{"formula": "tetragonal BaZn2SnSi", "sg": "I4mm", "xc": "r2SCAN", "unit cell volume (Z = 2) [Å³]": 231.0}